Calculated properties

- orthorhombic RuGa2 [Fddd, #70], -2% biaxial strain parallel to (100): PBEsol+DMFT max. long-lived d moment (PM state) 0.000 μ_B, largest equal-time local magnetic moment of any d shell 1.451 μ_B
- orthorhombic Mo5Cr3N8 [Pmm2, #25]: PBEsol+DMFT max. long-lived d moment (PM state) 0.509 μ_B, largest equal-time local magnetic moment of any d shell 1.946 μ_B
- Ba2SrFeO6 [I4/m]: PBEsol+DMFT max. long-lived d moment (PM state) 2.674 μ_B, largest equal-time local magnetic moment of any d shell 2.970 μ_B
- PtNiCu2 [P4mm]: PBEsol+DMFT max. long-lived d moment (PM state) 0.288 μ_B, largest equal-time local magnetic moment of any d shell 1.018 μ_B, effective mass enhancement 1.556